Simulation summary

Q: What does DFT-r2SCAN give for CrVAs2 (Pmc2_1, #26)?
A: The cell volume is 131.0 Å³ and the number of atoms in the cell is 8.

Q: What does DFT-PBEsol give for CaPtSi (P213)?
A: The cell volume (12 atoms) is 251.4 Å³ and the volume per atom is 20.95 Å³.

Task: estimate the DFT-PBE result for ZnPt3Ni2H2 (P4/mmm, #123).
Answer: cell volume 87.52 Å³ and number of atoms in the cell 8

Task: estimate the DFT-r2SCAN result for AlBe2B4 (Immm, #71).
Answer: cell volume (Z = 2) 109.5 Å³

Task: estimate the DFT-HSE06 result for HgCdZn2S3Se (Pm, #6).
Answer: cell volume 187.8 Å³ and number of atoms in the cell 8

Q: What does DFT-r2SCAN give for Pd2HfIn (P4/mmm)?
A: The cell volume is 72.40 Å³, the number of atoms in the cell is 4 and the volume per atom is 18.10 Å³.

Task: estimate the DFT-r2SCAN result for titanium monosilicide (Cmmm, #65).
Answer: cell volume (4 atoms) 57.47 Å³

Q: What does DFT-HSE06 give for LaCd2SnGe (I4mm)?
A: The cell volume (Z = 2) is 251.1 Å³ and the volume per atom is 25.11 Å³.

Task: estimate the r²SCAN+U result for V5Pr4Si4O22 (P-1, #2).
Answer: cell volume 411.9 Å³, number of atoms in the cell 35 and volume per atom 11.77 Å³

Q: What does PET-OMat-S (machine-learned potential) give for SnAg2BeS4 (I-42m, #121)?
A: The cell volume (Z = 2) is 344.4 Å³ and the volume per atom is 21.53 Å³.

Q: What does MACE-MPA-0 (machine-learned potential) give for rutile vanadium(IV) oxide (P4_2/mnm, #136)?
A: The cell volume (6 atoms) is 62.05 Å³.

Q: What does DFT-PBEsol give for La2CaTiO6 (R-3)?
A: The cell volume (hexagonal axes, 30 atoms) is 401.9 Å³ and the volume per atom is 13.40 Å³.